compound & space group & method & result \\
\hline
Eu₃Re₂O₁₀ (europium rhenium oxide) & C2/m, No. 12 & DFT (r2SCAN) & unit cell volume 384.9 Å³; number of atoms in the cell 30 \\
ZrHfNb₂N₄ (zirconium hafnium niobium nitride) & P3m1, No. 156 & DFT (PBEsol) & unit cell volume 87.92 Å³; number of formula units Z 1 \\
Y2AlGaO6 & R3 & DFT (PBEsol) & cell volume (hexagonal axes) 316.4 Å³; number of formula units Z 3; volume per atom 10.55 Å³ \\
LuYO₃ (lutetium yttrium oxide) & P3m1, No. 156 & DFT (PBE) & volume of the conventional unit cell 66.12 Å³; number of formula units Z 1; volume per atom 13.22 Å³ \\
delta-AuSn & - & r2SCAN+rVV10 & unit cell volume (Z = 2) 90.44 Å³; volume per atom 22.61 Å³ \\
ScTaTi₂P₂ (scandium tantalum titanium phosphide) & I4mm, No. 107 & r2SCAN+rVV10 & unit cell volume (12 atoms) 185.7 Å³ \\
Ba₂NH & P3̄m1, No. 164 & r2SCAN+rVV10 & unit cell volume (Z = 1) 89.96 Å³; volume per atom 22.49 Å³ \\
TiNb2Al & P42/mmc & PET-OMat-S (machine-learned potential) & volume of the unit cell (8 atoms) 139.4 Å³ \\
ordered PdGe₀.₁₂₅Si₀.₈₇₅ & Pm, No. 6 & PET-MAD-S 1.6 (machine-learned potential) & volume of the conventional unit cell 238.7 Å³; number of atoms in the cell 16 \\
intermetallic MgSc₂Ir & P4/mmm, No. 123 & PET-OMAD-S (machine-learned potential) & unit cell volume (Z = 1) 78.88 Å³; volume per atom 19.72 Å³ \\
KInTe2 & I4/mcm & DFT (PBEsol) & volume of the unit cell (16 atoms) 533.2 Å³ \\
intermetallic BaZnGa & P6/mmm, No. 191 & DFT (r2SCAN) & unit cell volume (Z = 2) 172.4 Å³ \\
Ca3Ga & P4/mmm & DFT (LDA) & unit cell volume (4 atoms) 120.3 Å³ \\
LaZrF7 & P21 & PBE0 & conventional cell volume 317.2 Å³; number of formula units Z 2; volume per atom 17.62 Å³ \\
Fe5Co7Si8 & P2/m & DFT (r2SCAN) & volume of the unit cell (20 atoms) 211.6 Å³ \\
Li₂H₆SeSO₁₀ & P1, No. 1 & DFT (PBEsol) & unit-cell volume (20 atoms) 197.1 Å³; volume per atom 9.856 Å³ \\